Computed values

With r²SCAN, we obtain for CaRuO4 [I41/amd] a formation energy per atom of -1.80 eV/atom.